| Formula | Space group | Case | Method | Remark | Result |
|---|---|---|---|---|---|
| TiCr3C2N2 | C2/m | - | DFT-r2SCAN | - | volume per atom 8.6 Å³ per atom |
| LaPaV2O8 | I-4 | - | DFT-r2SCAN | - | Nv at 300 K 5e+20 per cm³; ΔE to next VB (same spin) 0.48 eV; magnitude of the VBM offset between spin channels 2.77 eV |
| Li13Sn5 | P-3m1 | (0001) surface, terminated by Li over Li and Sn and, on the other side, terminated by Li over Sn, Li and Li | DFT-r2SCAN | - | average surface formation energy 0.51 J/m²; mean tensile surface stress averaged over in-plane directions 0.0 N/m |
| Mg6Ir2Rh | - | slab model of the (0001) surface, about 8 Å thick (on the ordered crystal's own axes), with In for the outermost Mg | DFT-PBEsol | - | electron work function 3.75 eV |
| Ba2Cu2In | Immm | - | PET-OMat-S (machine-learned potential) | doubtful: it relaxed to a cell whose proportions differ from the given one's by over 8% | volume per atom 29.2 Å³ per atom |
| HfTiNbPb | P4mm | - | DFT-PBEsol | - | lowest zone-centre optic mode frequency (negative when imaginary) 100.1 cm-1 |
| Ta3SnC2 | P63/mmc | - | DFT-r2SCAN | - | worst-axis ρ0λ 17.4 ×10⁻¹⁶ Ω m² |
| Sr2MnPdO6 | R-3 | - | r²SCAN+U | - | E above hull 64 meV per atom; density ρ 6.14 g cm⁻³ |
| CaPd3Zn2 | P6/mmm | - | DFT-r2SCAN | - | Vzz(Ca) 0.79 ×10²¹ V/m²; Ca quadrupolar asymmetry parameter ηQ 0.00; absolute value of the nuclear quadrupole coupling constant of calcium 0.780 MHz; frequency of the uppermost Ca NQR line 0.167 MHz; Vzz(Pd) -11.2 ×10²¹ V/m²; Pd quadrupolar asymmetry parameter ηQ 0.39 |
| RbFeMo2O8 | P-3m1 | - | r²SCAN+U shifted to the HSE06 gap | - | photon energy hν at the 1 per micron onset of direct absorption 4.04 eV; calculated offset of the absorption onset above the band gap 0.16 eV; photon energy hν at the 10 per micron onset of direct absorption 4.30 eV; coefficient of direct absorption for 589 nm light 0.00 per μm; ideal solar cell efficiency η (thickness L = 0.5 μm, direct absorption) 0.0 % |
| Nb4Al3 | I4/mmm | +3% biaxial strain in the (001) plane | DFT-r2SCAN | - | N(E) within ~0.2 eV of EF 0.858 states/eV per atom; E(ε) − E(0) 24.51 meV per atom; mean in-plane stress (negative in compression) 7.461 GPa |
| GdPt2In | P63/mmc | - | DFT-r2SCAN | - | elastic constant C11 195 GPa; elastic constant C12 125 GPa; elastic constant C13 93.1 GPa; elastic constant C33 177 GPa; elastic constant C44 45.8 GPa |
| LaMo2Si2C | P4/mmm | Sn-on-Si substitution, 1 in 8 | DFT-HSE06 | - | N(E) within ~0.4 eV of EF 0.352 states/eV per atom |
| Fm-3m ThSe(100) on P42/mnm SnO2(100) | - | - | r²SCAN+rVV10 | - | minimum interfacial distance 2.09 Å; interface dipole -3.01 eV |
| Cs2ThI6 | P-3m1 | (10-10) surface, 14.5 Å film | DFT-r2SCAN | - | CBM depth below vacuum 2.36 eV |
| Mg2InCr3S8 | R-3m | - | DFT-r2SCAN | - | absolute value of the nuclear quadrupole coupling constant of indium 54.5 MHz; frequency of the uppermost In NQR line 9.08 MHz; Vzz(Cr) 1.39 ×10²¹ V/m²; Cr quadrupolar asymmetry parameter ηQ 0.45; absolute value of the nuclear quadrupole coupling constant of chromium 5.05 MHz; frequency of the uppermost Cr NQR line 2.61 MHz |